{"formula": "BaAg9Zn3", "sg": "C2/m", "xc": "r²SCAN", "unit cell volume [Å³]": 488.5, "number of atoms in the cell": 26}
{"formula": "Ba2Ge2AsP3", "sg": "C2, #5", "xc": "GGA-PBEsol", "unit cell volume [Å³]": 414.1, "number of atoms in the cell": 16}
{"formula": "ReIr3", "sg": "P63/mmc, #194", "xc": "GGA-PBEsol", "volume of the conventional unit cell [Å³]": 112.8, "number of formula units Z": 2, "volume per atom [Å³]": 14.10}
{"formula": "CaPb2Sb2", "sg": "P-3m1, #164", "xc": "PET-MAD-S 1.6 (machine-learned potential)", "unit cell volume (5 atoms) [Å³]": 170.0, "volume per atom [Å³]": 33.99}
{"formula": "ScVIr2Sb2", "sg": "Pmn21, #31", "xc": "r²SCAN", "cell volume (12 atoms) [Å³]": 234.8, "volume per atom [Å³]": 19.57}
{"formula": "Hf3Zr5O4", "sg": "Imm2, #44", "xc": "HSE", "unit cell volume [Å³]": 376.7, "number of atoms in the cell": 24}
{"formula": "Nb3CuAu2Zn6", "sg": "Cmmm", "xc": "HISS+SOC", "volume of the unit cell [Å³]": 368.7, "number of formula units Z": 2, "volume per atom [Å³]": 15.36}
{"formula": "Ba2BiNbO6", "sg": "R-3, #148", "xc": "r²SCAN+D3(BJ)-ATM", "cell volume V (hexagonal axes) [Å³]": 470.0, "number of formula units Z": 3}